[r2SCAN shifted to the HSE06 gap] La3AsO3 in C2/m: theoretical energy difference ΔE (absorption onset minus band gap) = 0.13 eV, photon energy at which the direct absorption coefficient reaches 10 μm⁻¹ = 2.19 eV, theoretical maximum power conversion efficiency of a 0.5 μm thick solar cell from direct absorption = 24.2 %
[r2SCAN+U shifted to the HSE06 gap] UCuTl2Br8 in P2/m: theoretical energy difference ΔE (absorption onset minus band gap) = 0.05 eV, photon energy at which the direct absorption coefficient reaches 10 μm⁻¹ = 1.33 eV, α_dir(589 nm) = 2.2 per μm, theoretical maximum power conversion efficiency of a 0.5 μm thick solar cell from direct absorption = 30.3 %
[r2SCAN+rVV10 shifted to the HSE06 gap] Sn5Se4 in P2_1/c: theoretical energy difference ΔE (absorption onset minus band gap) = 0.45 eV, photon energy at which the direct absorption coefficient reaches 10 μm⁻¹ = 0.97 eV, α_dir(589 nm) = 38 per μm, theoretical maximum power conversion efficiency of a 0.5 μm thick solar cell from direct absorption = 5.7 %
[r2SCAN shifted to the HSE06 gap + SOC] defect chalcopyrite Ga2ZnTe4: theoretical energy difference ΔE (absorption onset minus band gap) = 0.38 eV, photon energy at which the direct absorption coefficient reaches 10 μm⁻¹ = 2.45 eV, α_dir(589 nm) = 1.4 per μm, theoretical maximum power conversion efficiency of a 0.5 μm thick solar cell from direct absorption = 20.3 %
[r2SCAN+U shifted to the HSE06 gap] VMg2O4 in I4_1/amd: theoretical energy difference ΔE (absorption onset minus band gap) = 0.20 eV, photon energy at which the direct absorption coefficient reaches 10 μm⁻¹ = 5.51 eV, α_dir(589 nm) = 0.00 per μm, theoretical maximum power conversion efficiency of a 0.5 μm thick solar cell from direct absorption = 8.5 %
[r2SCAN shifted to the HSE06 gap] Cs3NaAg2F9 in P-3m1: theoretical energy difference ΔE (absorption onset minus band gap) = 0.06 eV, photon energy at which the direct absorption coefficient reaches 10 μm⁻¹ = 1.22 eV, α_dir(589 nm) = 43 per μm, theoretical maximum power conversion efficiency of a 0.5 μm thick solar cell from direct absorption = 29.7 %
[r2SCAN+rVV10 shifted to the HSE06 gap] TiCsSe2 in C2/c: theoretical energy difference ΔE (absorption onset minus band gap) = 0.15 eV, photon energy at which the direct absorption coefficient reaches 10 μm⁻¹ = 3.10 eV, α_dir(589 nm) = 0.53 per μm, theoretical maximum power conversion efficiency of a 0.5 μm thick solar cell from direct absorption = 12.0 %
[r2SCAN+rVV10 shifted to the HSE06 gap] CuCsCl2F in Fmmm: theoretical energy difference ΔE (absorption onset minus band gap) = 0.00 eV, photon energy at which the direct absorption coefficient reaches 10 μm⁻¹ = 2.71 eV, α_dir(589 nm) = 0.00 per μm, theoretical maximum power conversion efficiency of a 0.5 μm thick solar cell from direct absorption = 10.0 %
[r2SCAN+U shifted to the HSE06 gap] MoFeMg2O6 in P1: theoretical energy difference ΔE (absorption onset minus band gap) = 0.09 eV, photon energy at which the direct absorption coefficient reaches 10 μm⁻¹ = 1.72 eV, α_dir(589 nm) = 4.0 per μm, theoretical maximum power conversion efficiency of a 0.5 μm thick solar cell from direct absorption = 25.2 %
[r2SCAN+rVV10 shifted to the HSE06 gap] AgLa2RbS4 in Cmcm: theoretical energy difference ΔE (absorption onset minus band gap) = 0.98 eV, photon energy at which the direct absorption coefficient reaches 10 μm⁻¹ = 3.62 eV, α_dir(589 nm) = 0.00 per μm, theoretical maximum power conversion efficiency of a 0.5 μm thick solar cell from direct absorption = 6.6 %
[r2SCAN+rVV10 shifted to the HSE06 gap] UH8C14O6 in C2/m: theoretical energy difference ΔE (absorption onset minus band gap) = 0.28 eV, photon energy at which the direct absorption coefficient reaches 10 μm⁻¹ = 3.10 eV, α_dir(589 nm) = 0.00 per μm, theoretical maximum power conversion efficiency of a 0.5 μm thick solar cell from direct absorption = 3.9 %
[r2SCAN shifted to the HSE06 gap + SOC] BiI3 in P-31m: theoretical energy difference ΔE (absorption onset minus band gap) = 0.05 eV, photon energy at which the direct absorption coefficient reaches 10 μm⁻¹ = 2.06 eV, α_dir(589 nm) = 12 per μm, theoretical maximum power conversion efficiency of a 0.5 μm thick solar cell from direct absorption = 29.0 %
[r2SCAN+rVV10 shifted to the HSE06 gap] PuCa2NaTe4 in P2/m: theoretical energy difference ΔE (absorption onset minus band gap) = 0.22 eV, photon energy at which the direct absorption coefficient reaches 10 μm⁻¹ = 3.03 eV, α_dir(589 nm) = 3.6 per μm, theoretical maximum power conversion efficiency of a 0.5 μm thick solar cell from direct absorption = 25.0 %
[r2SCAN+rVV10 shifted to the HSE06 gap] TlCu2PdCl8 in P-1: theoretical energy difference ΔE (absorption onset minus band gap) = 0.02 eV, photon energy at which the direct absorption coefficient reaches 10 μm⁻¹ = 0.98 eV, α_dir(589 nm) = 23 per μm, theoretical maximum power conversion efficiency of a 0.5 μm thick solar cell from direct absorption = 28.4 %
[r2SCAN+U shifted to the HSE06 gap] Ruddlesden-Popper MnCa2O4 in I4_1/acd: theoretical energy difference ΔE (absorption onset minus band gap) = 0.22 eV, photon energy at which the direct absorption coefficient reaches 10 μm⁻¹ = 3.49 eV, α_dir(589 nm) = 0.00 per μm, theoretical maximum power conversion efficiency of a 0.5 μm thick solar cell from direct absorption = 5.2 %
[r2SCAN shifted to the HSE06 gap] Ag2Sr2AsP in P-6m2: theoretical energy difference ΔE (absorption onset minus band gap) = 0.03 eV, photon energy at which the direct absorption coefficient reaches 10 μm⁻¹ = 2.00 eV, α_dir(589 nm) = 13 per μm, theoretical maximum power conversion efficiency of a 0.5 μm thick solar cell from direct absorption = 18.1 %
[r2SCAN shifted to the HSE06 gap] Cd3Na2O4 in C2/m: theoretical energy difference ΔE (absorption onset minus band gap) = 0.98 eV, photon energy at which the direct absorption coefficient reaches 10 μm⁻¹ = 2.77 eV, α_dir(589 nm) = 0.64 per μm, theoretical maximum power conversion efficiency of a 0.5 μm thick solar cell from direct absorption = 13.0 %
[r2SCAN+rVV10 shifted to the HSE06 gap] HgPaCl4 in Imma: theoretical energy difference ΔE (absorption onset minus band gap) = 0.63 eV, photon energy at which the direct absorption coefficient reaches 10 μm⁻¹ = 4.55 eV, α_dir(589 nm) = 0.00 per μm, theoretical maximum power conversion efficiency of a 0.5 μm thick solar cell from direct absorption = 6.4 %
[r2SCAN+rVV10 shifted to the HSE06 gap] C18H10Cd2N4O12 in C2/m: theoretical energy difference ΔE (absorption onset minus band gap) = 0.00 eV, photon energy at which the direct absorption coefficient reaches 10 μm⁻¹ = 2.62 eV, α_dir(589 nm) = 0.00 per μm, theoretical maximum power conversion efficiency of a 0.5 μm thick solar cell from direct absorption = 11.0 %
[r2SCAN+U shifted to the HSE06 gap] SnTiCrO6 in P4_2nm: theoretical energy difference ΔE (absorption onset minus band gap) = 0.01 eV, photon energy at which the direct absorption coefficient reaches 10 μm⁻¹ = 2.63 eV, α_dir(589 nm) = 3.0 per μm, theoretical maximum power conversion efficiency of a 0.5 μm thick solar cell from direct absorption = 24.5 %
[r2SCAN+rVV10 shifted to the HSE06 gap] Rb4As3 in Cmcm: theoretical energy difference ΔE (absorption onset minus band gap) = 0.15 eV, photon energy at which the direct absorption coefficient reaches 10 μm⁻¹ = 0.91 eV, α_dir(589 nm) = 3.2 per μm, theoretical maximum power conversion efficiency of a 0.5 μm thick solar cell from direct absorption = 20.7 %
[r2SCAN+U shifted to the HSE06 gap] VTi2Na3O6 in P-1: theoretical energy difference ΔE (absorption onset minus band gap) = 0.03 eV, photon energy at which the direct absorption coefficient reaches 10 μm⁻¹ = 1.85 eV, theoretical maximum power conversion efficiency of a 0.5 μm thick solar cell from direct absorption = 26.1 %
[r2SCAN+U shifted to the HSE06 gap] RuCoLa2O8 in P-1: theoretical energy difference ΔE (absorption onset minus band gap) = 0.03 eV, photon energy at which the direct absorption coefficient reaches 10 μm⁻¹ = 1.45 eV, α_dir(589 nm) = 31 per μm, theoretical maximum power conversion efficiency of a 0.5 μm thick solar cell from direct absorption = 31.9 %
[r2SCAN shifted to the HSE06 gap] RuBaF6 in P-1: theoretical energy difference ΔE (absorption onset minus band gap) = 0.16 eV, photon energy at which the direct absorption coefficient reaches 10 μm⁻¹ = 5.99 eV, α_dir(589 nm) = 0.00 per μm, theoretical maximum power conversion efficiency of a 0.5 μm thick solar cell from direct absorption = 3.9 %